Computed values

formula & symmetry & case & functional & remark & result \\
\hline
Li$_3$InAg$_2$At$_6$ & P31m, #157 & - & PET-MAD-S 1.6 (machine-learned potential) & without LO-TO splitting & top zone-centre optical mode 257 cm-1 \\
CoB & Pnma, #62 & - & rVV10 & - & total magnetic moment per atom 0.0 Bohr magnetons per atom \\
Hg$_2$Mn$_2$STe$_3$ & Pmmm, #47 & - & HSE06 & doubtful: it includes the strain energy of another functional's geometry & E$_{form}$ -0.4 eV/atom \\
Ta$_4$Nb$_4$NiPd$_3$ & I4mm, #107 & - & HSE06 & - & DOS within ~0.4 eV of E$_F$ 0.622 states/eV per atom \\
CuBe2GaSe4 & I-42m & - & Boltzmann equation in the hybrid HSE06 & - & κ$_C$/(κ$_P$ + κ$_C$) at 300 K (phonon BTE, HSE06) 0.60 %; anisotropy factor κ$_{lat}$(max)/κ$_{lat}$(min) at T = 300 K from the BTE with the HSE06 hybrid functional 1.17; min. principal κ$_L$ (300 K, BTE, HSE06) 14.78 W/m·K; HSE06 average phonon linewidth-to-frequency ratio at 300 K 0.9 %; mean phonon thermal conductivity at 300 K from Boltzmann transport with the HSE06 hybrid functional 16.46 W/m·K \\
SrAg$_2$S$_2$ & P$\bar{3}$m1, #164 & - & r²SCAN & - & electron Fröhlich coupling constant 0.869; polaronic binding energy of a conduction electron 25 meV; m*$_{pol}$ (electron) 0.23 mₑ; Fröhlich polaron coupling constant for holes 1.69; binding energy of the hole polaron 50 meV; polaronic hole mass 1.2 mₑ \\
Mg6IrZn & I4/mmm & - & r²SCAN & - & worst-axis ρ$_{0λ}$ 23.9 ×10⁻¹⁶ Ω m² \\
Y(SeO$_3$)F & P2$_1$/m, #11 & Cr$_{\mathrm{Y}}$ center & r2SCAN with HSE06 band edges & - & E$_{ZPL}$ (hole capture, initial charge -1) 3.84 eV; relaxation energy for hole capture in charge state -1 1.40 eV; mean energy of the phonons coupled to hole capture by a centre of charge -1 54 meV; Huang–Rhys factor (lower bound) for hole capture in the -1 charge state 25.7; classical activation energy for non-radiative capture of a hole by the defect with charge -1 1.07 eV; luminescence band maximum for radiative capture of a hole by the defect with charge -1 2.45 eV \\
CuAlGeTe$_4$ & I$\bar{4}$, #82 & - & r2SCAN + spin-orbit coupling & The undoped crystal's own electrons and holes change the coefficient by 10 μV/K or more up to 10¹⁸ per cm³ at 300 K, up to 10¹⁹ at 600 K and up to 10²⁰ at 900 K, and the second set's often at heavier doping and lower temperature too. Those values hang on the gap, and on giving electrons and holes the same relaxation time. r2SCAN usually makes a gap too narrow. HSE06 gives these bands a gap of 0.56 eV & undoped Seebeck coefficient at 300 K in the density-of-states scattering model 102 uV/K; undoped Seebeck coefficient at 600 K in the density-of-states scattering model -31 uV/K; undoped Seebeck coefficient at 900 K in the density-of-states scattering model -52 uV/K \\
LiYAuGa & F$\bar{4}$3m, #216 & - & PBEsol on HSE06 bands + spin-orbit coupling & - & 300 K electron mobility averaged over x, y and z 123.1 cm² V⁻¹ s⁻¹; hole mobility μ$_h$ at 300 K (averaged over directions) 270.7 cm² V⁻¹ s⁻¹ \\
ZrO2 & Pca21 & - & r²SCAN & - & mean force-constant self-term for Zr 338 N/m; mean force-constant self-term for O 211 N/m \\
Cs$_2$SnP$_4$O$_{13}$ & P$\bar{1}$, #2 & - & r²SCAN & - & P–O nearest-neighbor distance 1.47 Å; Sn–O nearest-neighbor distance 2.03 Å; Cs–O nearest-neighbor distance 2.96 Å \\
Ba$_3$Ta$_2$MoO$_9$ & P$\bar{3}$m1, #164 & - & r2SCAN+U & - & plasma frequency 2.60 eV; rms electron group velocity at E$_F$ 5.37 ×10⁵ m/s; interconnect figure of merit ρλ 40.3 ×10⁻¹⁶ Ω m²; min. plasma freq. 2.42 eV; maximum plasma frequency 2.69 eV; electrical resistivity times electron mean free path (ρ·λ) for transport along the best axis 38.6 ×10⁻¹⁶ Ω m² \\
Ce2Ni12As7 & P-6 & - & r²SCAN & - & Ce 5d electron count per atom (filled states) 2.6; centre of gravity of the occupied Ce 5d states with respect to the Fermi energy -3.27 eV; Ce 4f electron count per atom (filled states) 1.1; centre of gravity of the occupied Ce 4f states with respect to the Fermi energy -0.54 eV; Ni 3d electron count per atom (filled states) 8.9; centre of gravity of the occupied Ni 3d states with respect to the Fermi energy -2.05 eV \\
CuHf$_4$N$_3$ & R$\bar{3}$m, #166 & - & r²SCAN & - & Cu 3d electron count per atom (filled states) 9.7; centre of gravity of the occupied Cu 3d states with respect to the Fermi energy -3.26 eV; Hf 5d electron count per atom (filled states) 2.6; centre of gravity of the occupied Hf 5d states with respect to the Fermi energy -3.83 eV; N 2p electron count per atom (filled states) 4.1; centre of gravity of the occupied N 2p states with respect to the Fermi energy -5.96 eV \\
MnAsO$_4$·H$_2$O & C2/c, #15 & - & r2SCAN+U & - & maximum spin moment within an atomic sphere 3.34 Bohr magnetons; E(best non-AM order) − E(best AM order) -2.4 meV per magnetic atom \\